Calculated properties

With rev-vdW-DF2, we obtain for a two-dimensional structure of WVS4 in Pmmn, no. 59 (2-layer) an energy of cleavage of 0.43 J m-2.

Calculations on a two-dimensional structure of InTe in P-6m2, no. 187 (3-layer) with PET-MAD-S 1.6+D3(BJ) (machine-learned potential) yield an energy of cleavage of 0.29 J m-2.

With optB86b-vdW, we obtain for a two-dimensional structure of 1T-HfS2 in P-3m1, no. 164 (2-layer) an energy of cleavage of 0.38 J m-2.

Calculations on a two-dimensional structure of LaI2 in I4/mmm, no. 139 (2-layer) with PBE+D3(BJ) yield an energy of cleavage of 0.35 J m-2.

With DFT-LDA, we obtain for a two-dimensional structure of Sb2SeTe2 in R3m, no. 160 (3-layer) an energy of cleavage of 0.39 J m-2.

Calculations on a sheet of BiSbSe3 in R3m (1 layer) with PBE+D3(BJ) yield an energy of cleavage of 0.41 J m-2.

With PBE+D3(BJ), we obtain for a two-dimensional structure of Mg4H2O5 in P-3m1, no. 164 (1-layer-thick film) an energy of cleavage of 0.75 J m-2.

Calculations on a two-dimensional structure of InGaSe2 in R3m, no. 160 (4-layer) with PBE+D3(BJ) yield an energy of cleavage of 0.33 J m-2.

With DFT-LDA, we obtain for a two-dimensional structure of GeBiSbTe4 in R3m, no. 160 (2-layer) an energy of cleavage of 0.44 J m-2.

Calculations on a two-dimensional structure of HfZrSe4 in C2/m, no. 12 (2-layer) with PET-OMat-S+D3(BJ) (machine-learned potential) yield an energy of cleavage of 0.46 J m-2.

With MACE-MPA-0+D3(BJ) (machine-learned potential), we obtain for a two-dimensional structure of BiSbSeTe2 in R3m, no. 160 (3-layer) an energy of cleavage of 0.46 J m-2.

With LDA+U, we obtain for a two-dimensional structure of NiTiO2Br2 in Pmm2, no. 25 (2-layer) an energy of cleavage of 0.30 J m-2.

Calculations on a two-dimensional structure of NdLaBr4 in C2/m, no. 12 (1-layer-thick film) with PBE+D3(BJ) yield an energy of cleavage of 0.32 J m-2.

With PBE+D3(BJ), we obtain for a two-dimensional structure of γ-GaSe in R3m, no. 160 (1-layer-thick film) an energy of cleavage of 0.30 J m-2.

With PBE+D3(BJ), we obtain for a two-dimensional structure of Ga2SeS in R3m, no. 160 (1-layer-thick film) an energy of cleavage of 0.30 J m-2.

Calculations on a two-dimensional structure of Ga2TeSe in P3m1, no. 156 (1-layer-thick film) with PBE+D3(BJ) yield an energy of cleavage of 0.31 J m-2.

With PBE+D3(BJ), we obtain for a two-dimensional structure of Sb2STe2 in R3m, no. 160 (3-layer) an energy of cleavage of 0.59 J m-2.

Calculations on a sheet of CdHgCl4 in C2/m (2 layers) with PBE+D3(BJ) yield an energy of cleavage of 0.20 J m-2.

With PBE+D3(BJ), we obtain for a two-dimensional structure of CuScAsCl in R3m, no. 160 (2-layer) an energy of cleavage of 0.40 J m-2.

With PBE+D3(BJ), we obtain for a two-dimensional structure of GaS in R-3m, no. 166 (1-layer-thick film) an energy of cleavage of 0.30 J m-2.

With MACE-MPA-0+D3(BJ) (machine-learned potential), we obtain for a two-dimensional structure of Bi2Te3 in R-3m, no. 166 (2-layer) an energy of cleavage of 0.48 J m-2.

Calculations on a two-dimensional structure of Ti2CTe2 in I4/mmm, no. 139 (2-layer) with DFT-LDA yield an energy of cleavage of 0.28 J m-2.

Calculations on a two-dimensional structure of MoSeTe in R3m, no. 160 (5-layer) with PBE+D3(BJ) yield an energy of cleavage of 0.70 J m-2.

Calculations on a two-dimensional structure of 1T-TaSe2 in P-3m1, no. 164 (4-layer) with PBE+D3(BJ) yield an energy of cleavage of 0.64 J m-2.